Calculated properties

C4H6CdN8S2 [P21/c] was studied in r²SCAN+rVV10, where its elastic constant C11 equals 50.5 GPa, its elastic constant C12 equals 13.6 GPa, its elastic constant C13 equals 15.4 GPa, its elastic constant C22 equals 33.7 GPa, its elastic constant C23 equals 20.8 GPa and its elastic constant C33 equals 39.1 GPa. Ga3AlO6 [P-1] was studied in r2SCAN, where its elastic constant C45 equals -0.2 GPa, its elastic constant C46 equals 0.3 GPa and its elastic constant C56 equals -23.4 GPa. half-Heusler LiInSn was studied in r2SCAN, where its elastic constant C11 equals 60.9 GPa, its elastic constant C12 equals 29.8 GPa and its elastic constant C44 equals 32.9 GPa. Cs2Ba2(CO3)3 [I213] was studied in r2SCAN, where its elastic constant C11 equals 72.2 GPa, its elastic constant C12 equals 25.2 GPa and its elastic constant C44 equals 11.4 GPa. Within r2SCAN, double perovskite Sr2SmSbO6 is found to have an elastic constant C11 of 223 GPa, an elastic constant C12 of 117 GPa, an elastic constant C13 of 83.3 GPa, an elastic constant C22 of 230 GPa, an elastic constant C23 of 76.8 GPa and an elastic constant C33 of 259 GPa. Within r2SCAN, Li5TaO5 [C2/m] is found to have an elastic constant C11 of 177 GPa, an elastic constant C12 of 75.1 GPa, an elastic constant C13 of 32.0 GPa, an elastic constant C22 of 298 GPa, an elastic constant C23 of 51.5 GPa and an elastic constant C33 of 233 GPa. Pr2Zn5Sn [Cmcm] was studied in r2SCAN, where its elastic constant C44 equals 34.6 GPa, its elastic constant C55 equals 58.9 GPa and its elastic constant C66 equals 44.5 GPa. Within r2SCAN, LuAlB4 [Cmmm] is found to have an elastic constant C11 of 541 GPa, an elastic constant C12 of 69.1 GPa, an elastic constant C13 of 33.3 GPa, an elastic constant C22 of 523 GPa, an elastic constant C23 of 46.3 GPa and an elastic constant C33 of 364 GPa.